1. BaY₂SiO₃N₂ (#108): r²SCAN+rVV10 net moment per formula unit 0.00 μB
2. Y2Re2C3 (C2/m): r2SCAN net moment per formula unit 0.00 μB
3. Lu2SeS2 (Immm): r²SCAN+rVV10 net moment per formula unit 0.00 μB
4. CuGe₂Sn₃O₆ (#99): rSCAN net moment per formula unit 0.15 μB